Calculated properties

[r2SCAN meta-GGA] Cs2Hg5 (space group C2/m): colour parameter L* = 64, CIELAB a* = -2, b* value = -2, chroma C* = 3
[r2SCAN shifted to the HSE06 gap] PaInNiS3 (space group Cmcm, no. 63): calculated energy difference ΔE (absorption onset minus band gap) = 0.19 eV, E_onset (direct absorption, α = 10/μm) = 1.71 eV, α_dir(589 nm) = 27 per μm, theoretical maximum power conversion efficiency of a 0.5 μm thick solar cell from direct absorption = 28.1 %
[r2SCAN meta-GGA] HfZnN2 (space group P3m1, no. 156): DOS effective mass of electrons mde = 7.34 m0, hole density-of-states effective mass = 1.19 m0, smallest splitting between the lowest and next conduction bands near the conduction band minimum = 1.72 eV, m*e along the lightest axis = 0.75 m0, electron effective mass in the heaviest direction = 4.23 m0, magnitude of the exchange splitting of the conduction band edge = 0.00 eV
[r2SCAN meta-GGA] U3MgK4O12 (space group Im-3m, no. 229): EFG asymmetry parameter η at the U site = 0.00
[HSE06 hybrid DFT] PbAg2S2Te (space group Imm2, no. 44) (remark: doubtful: it includes the strain energy of another functional's geometry): ΔEf = -0.1 eV per atom
[r2SCAN meta-GGA] Y4Ir3Au (space group P4/mmm): magnetization M = 0.1 Bohr magnetons per atom
[r2SCAN+rVV10] Li2PuI6 (space group P-31m): electron effective mass for density of states calculations = 7.7 m0, conduction-band effective DOS at 300 K = 5.4e+20 cm⁻³, energy distance to the next-lowest conduction band with the same spin orientation = 0.18 eV, hole effective mass = 3.7 m0, m*_DOS,h = 3.6 m0, effective density of states at the valence band edge at 300 K = 1.7e+20 cm⁻³
[DFT-LDA] (010) Ga2InAsSb2 surface (space group Cm, no. 8), 6.5 Å film: surface EA = 4.6 eV